Computed values

Cu2CaGeTe4 (Aem2) / MACE-MPA-0 (machine-learned potential) / volume of the conventional unit cell (32 atoms) 945.8 Å³
RbAgIn2Zr2F16 (P-1) / HSE06 / cell volume V 296.6 Å³ / number of formula units Z 1
Hf3WTe8 (P-6m2) / rVV10 / volume of the unit cell 362.5 Å³ / number of formula units Z 1
LaB3O6 (C2/c) / r²SCAN / volume of the unit cell (Z = 4) 422.0 Å³ / volume per atom 10.55 Å³
Ni2Cu3Cd4Zn3 (Amm2) / r²SCAN+rVV10 / unit cell volume (24 atoms) 343.2 Å³
silver chromium diselenide (P63mc) / r²SCAN / unit cell volume (Z = 2) 169.5 Å³
Ca7MgO16 (P1) / r²SCAN0 / unit cell volume (24 atoms) 286.8 Å³
Sb2AlP3 (P-3m1) / PBE / cell volume (Z = 1) 121.8 Å³
Rb2CaSe2O6 (R-3m) / HSE06 / unit cell volume (hexagonal axes, 33 atoms) 593.7 Å³
PtTe (P42/mmc) / PET-OMAD-S (machine-learned potential) / unit cell volume 105.2 Å³ / number of atoms in the cell 4
GaCsOSe (Pmm2) / WC / volume of the unit cell 101.3 Å³ / number of formula units Z 1
VCu2NaSe4 (P1) / r²SCAN+rVV10 / unit cell volume (16 atoms) 375.8 Å³
cubic zinc hexafluorozirconate / r²SCAN / unit cell volume (Z = 4) 522.6 Å³
Cr3In3Fe2Hg4O16 (R-3m) / r²SCAN+U / volume of the conventional unit cell (hexagonal axes, 84 atoms) 1074 Å³
KTaO3 (Pm-3m) / r²SCAN / volume of the unit cell (5 atoms) 63.80 Å³
K3Cs (Fm-3m) / PBE+D4 / volume of the conventional unit cell (16 atoms) 1340 Å³ / volume per atom 83.77 Å³
OsYSi (Pnma) / r²SCAN / unit cell volume (Z = 4) 214.6 Å³
ZnSnO2 (C2/m) / rev-vdW-DF2 / conventional cell volume 247.0 Å³ / number of atoms in the cell 16
NiPdF8 (C2) / r²SCAN+rVV10 / cell volume V (Z = 2) 224.4 Å³ / volume per atom 11.22 Å³
Rh6CoFe7 (P4/mmm) / r²SCAN / unit cell volume 183.8 Å³ / number of atoms in the cell 14 / volume per atom 13.13 Å³
AlRh2Mo (P4/mmm) / r²SCAN / unit cell volume 55.40 Å³ / number of atoms in the cell 4
HfTiNi2Cu2In2 (I-4) / PBEsol / unit-cell volume 490.2 Å³ / number of formula units Z 4
calcium sulphate (Pmn21) / SevenNet-l3i5 (machine-learned potential) / cell volume (12 atoms) 163.8 Å³
ZrHf2CN2 (P-3m1) / PBE / unit-cell volume (6 atoms) 72.77 Å³